First-principles data

## orthorhombic CH3PbNO [Pnma]
HSE06+BSE results
binding energy of the lowest direct exciton: 0.845 eV
energy of the lowest bright exciton: 3.985 eV
refractive index at 589 nm with excitons: 1.962

## monoclinic RbCeTiS4 [P21/m]
r²SCAN+rVV10 results
net moment: 0.14 μB per atom

## hcp Hf [P63/mmc]
HSE results
density of states within about 0.2 eV of the Fermi level: 0.495 states/eV per atom
mean Fermi velocity: 5.488 10⁵ m/s

## Ba2Au3In4Sb [P-4m2]
r²SCAN results
interband ε2 (0.5 eV): 64
interband ε2 (0.75 eV): 64
interband ε2 (1 eV): 44
interband ε2 (1.25 eV): 31
interband ε2 (1.5 eV): 22
interband ε2 (2 eV): 18

## orthorhombic Ni3O2(BO3) [Pbam]
r²SCAN+U results
energy of formation: -1.61 eV per atom

## monoclinic BaBi2B4O10 [P21/c], nitrogen at the oxygen position, 4e (0.13, 0.66, 0.4)
r²SCAN with HSE06 band edges results
remark: further charges may be stable
transition level above valence band (0/-1): 1.82 eV
transition level below conduction band (0/-1): 2.88 eV

## sinoite (Si2N2O), vacancy–fluorine defect pair (V_{N}–F_{O})
HSE results
remark: F_O–v_N can rearrange into a lower defect
net spin moment (charge +2): 0 μB
net spin moment (charge -1): 1 μB
net spin moment (charge -2): 0 μB

## tetragonal AuInI4 [I-4]
HSE results
computed band gap: 2.38 eV

## tetragonal Zr3GeO8 [I-42m], antisite germanium on the zirconium sublattice, crystallographic site 4d, (x, y, z) = (0, 0.5, 0.25)
r²SCAN with HSE06 band edges results
remark: further charges may be stable
unpaired electrons (charge +3): 1
unpaired electrons (charge 0): 0.00
unpaired electrons (charge -2): 0.00

## trigonal SrLa2Se3 [P-3m1]
GGA-PBEsol results
remark: without LO-TO splitting
top optical phonon: 193 cm⁻¹

## trigonal LaHfPO6 [P312]
MACE-MPA-0 (machine-learned potential) results
shear modulus (Hill average): 58.17 GPa
Young's modulus (Hill average): 153.1 GPa
elastic constant C11: 240.6 GPa
elastic constant C12: 118.2 GPa
elastic constant C13: 84.21 GPa
elastic constant C33: 202.5 GPa

## rhombohedral Ga5P2As2Sb [R3m], at p = 3 GPa
r²SCANh results
volume: 21.9 Å³ per atom